DFT results

| Formula | Space group | Functional | Remark | Result |
|---|---|---|---|---|
| CaNi2Al | Pmmn | r2SCAN | - | energy of formation -0.35 eV per atom |
| Cs₂PdAuO₄ | Amm2 | r2SCAN | - | magnetisation 0.060 T |
| CuGa2AsSe2 | I-4m2 | r2SCAN+SOC | The undoped crystal's own electrons and holes change the coefficient by 10 μV/K or more up to 10¹⁸ per cm³ at 300 K, up to 10¹⁹ at 600 K and up to 10²⁰ at 900 K, and the second set's often at heavier doping and lower temperature too. Those values, of which some even have their sign reversed, hang on the gap, and on giving electrons and holes the same relaxation time. r2SCAN usually makes a gap too narrow. HSE06 gives these bands a gap of 0.82 eV | undoped Seebeck coefficient (a, 300 K) -212 μV/K; undoped Seebeck coefficient (a, 600 K) -108 μV/K; undoped Seebeck coefficient (a, 900 K) -83 μV/K; undoped Seebeck coefficient (c, 300 K) -228 μV/K; undoped Seebeck coefficient (c, 600 K) -126 μV/K; undoped Seebeck coefficient (c, 900 K) -106 μV/K |
| SrAl2Ge2O8 | P-3 | r2SCAN | - | rms displacement along one axis at 0 K (Sr) 0.043 Å; rms displacement along one axis at 0 K (Al) 0.044 Å; rms displacement along one axis at 0 K (Ge) 0.037 Å; rms displacement along one axis at 0 K (O) 0.061 Å |